DFT results

Formula & Space group & Functional & Result \\
\hline
SeF & P1, triclinic & r2SCAN+rVV10 & E_f -1.1 eV per atom \\
ZrRh2Zn & P4/mmm, tetragonal & r2SCAN & V_zz at the Zn nucleus 0.02 ×10²¹ V/m² \\